[MACE-MPA-0 (machine-learned potential)] SrIrNiZn (space group R3m): lowest optical phonon frequency at Γ (imaginary shown as negative) = 64.57 cm⁻¹
[DFT-PBEsol] trigonal C3NbSiW (space group P3m1, No. 156), +0.8% isotropic strain within the (10-10) plane: lowest optical phonon frequency at Γ (imaginary shown as negative) = 81.47 cm⁻¹
[DFT (r2SCAN)] rhombohedral As4Ga3In2Sb (space group R3m, No. 160), +2% isotropic strain within the (0001) plane: lowest optical phonon frequency at Γ (imaginary shown as negative) = 31.78 cm⁻¹
[DFT-PBEsol] monoclinic AlLaTe2 (space group Pm, No. 6), -3.6% axial strain along [001] at fixed cross-section: lowest optical phonon frequency at Γ (imaginary shown as negative) = 76.29 cm⁻¹
[DFT-PBEsol] rhombohedral CsIrS2 (space group R-3m, No. 166): lowest optical phonon frequency at Γ (imaginary shown as negative) = 65.26 cm⁻¹, average high-frequency dielectric constant = 9.811, polarization-averaged long-wavelength refractive index = 3.132
[DFT-PBEsol] monoclinic HfN2O4Y2Zr (space group C2, No. 5): lowest optical phonon frequency at Γ (imaginary shown as negative) = 69.84 cm⁻¹, average high-frequency dielectric constant = 6.100, polarization-averaged long-wavelength refractive index = 2.470
[DFT (r2SCAN)] monoclinic Pb3S4Sn (space group C2/m, No. 12), biaxially strained by +1.5% in the (001) plane, cell otherwise fixed: lowest optical phonon frequency at Γ (imaginary shown as negative) = -74.54 cm⁻¹
[PET-OMat-S (machine-learned potential)] trigonal AlGa2PSb2 (space group P3m1, No. 156): lowest optical phonon frequency at Γ (imaginary shown as negative) = 39.75 cm⁻¹, average lattice thermal conductivity at 300 K = 15.63 W/(m K), lattice thermal conductivity perpendicular to the c axis at 300 K = 16.60 W/(m K), κL along the c axis at 300 K = 13.68 W/(m K), mean phonon thermal conductivity κph at 300 K, excluding phonon-isotope scattering = 15.84 W/(m K)
[DFT-PBEsol] tetragonal Lu2N (space group I4_1/amd, No. 141): lowest optical phonon frequency at Γ (imaginary shown as negative) = 101.3 cm⁻¹
[DFT-PBEsol] tetragonal CSi5Y8 (space group I-4, No. 82): lowest optical phonon frequency at Γ (imaginary shown as negative) = -38.68 cm⁻¹
[DFT-PBEsol] tetragonal LaMnSi (space group P4/nmm, No. 129), in the unit cell of LaMnGe: lowest optical phonon frequency at Γ (imaginary shown as negative) = 82.68 cm⁻¹
[MACE-MPA-0 (machine-learned potential)] InGaSb2 (space group Cm): lowest optical phonon frequency at Γ (imaginary shown as negative) = 39.79 cm⁻¹
[DFT (r2SCAN)] orthorhombic PbS2Zn (space group Pmn2_1, No. 31), under 1 GPa pressure: lowest optical phonon frequency at Γ (imaginary shown as negative) = 19.57 cm⁻¹
[DFT-PBEsol] NbRhGe (space group F-43m), +0.5% uniaxial strain along [110]: lowest optical phonon frequency at Γ (imaginary shown as negative) = 201.4 cm⁻¹
[PET-OMAD-S (machine-learned potential)] Zr4W4Al3Ga (space group Amm2): lowest optical phonon frequency at Γ (imaginary shown as negative) = -59.53 cm⁻¹
[MACE-MPA-0 (machine-learned potential)] rhombohedral Co2MnZn4 (space group R-3m, No. 166) (remark: doubtful: the cells may differ in a second way, such as a distortion that only some of them made, so their differences needn't come from the stated change): lowest optical phonon frequency at Γ (imaginary shown as negative) = 102.0 cm⁻¹
[PET-OMat-S (machine-learned potential)] HfZr2TaN4 (space group P3m1): lowest optical phonon frequency at Γ (imaginary shown as negative) = 87.37 cm⁻¹
[rev-vdW-DF2] fluorite-type PtAl2 (space group Fm-3m): lowest optical phonon frequency at Γ (imaginary shown as negative) = 231.0 cm⁻¹
[DFT (r2SCAN)] tetragonal BiMn2 (space group P4/nmm, No. 129) (remark: not the ground state; doubtful): lowest optical phonon frequency at Γ (imaginary shown as negative) = 54.95 cm⁻¹
[DFT-PBEsol] triclinic AgCl3Sn (space group P1, No. 1): lowest optical phonon frequency at Γ (imaginary shown as negative) = 28.98 cm⁻¹, average high-frequency dielectric constant = 3.932, polarization-averaged long-wavelength refractive index = 1.983
[hybrid DFT (HSE06)] rhombohedral AlCo2Fe2 (space group R-3m, No. 166): lowest optical phonon frequency at Γ (imaginary shown as negative) = 195.0 cm⁻¹
[DFT-PBEsol] rhombohedral Al2Ga3P2Sb3 (space group R3m, No. 160), +0.5% isotropic strain within the (0001) plane: lowest optical phonon frequency at Γ (imaginary shown as negative) = 34.81 cm⁻¹
[PET-MAD-S 1.6 (machine-learned potential)] ScPt2Zn3 (space group P6/mmm): lowest optical phonon frequency at Γ (imaginary shown as negative) = -27.50 cm⁻¹
[DFT (r2SCAN)] orthorhombic CaCdCu4O6 (space group Pmm2, No. 25), -3% isotropic strain within the (100) plane: lowest optical phonon frequency at Γ (imaginary shown as negative) = 85.17 cm⁻¹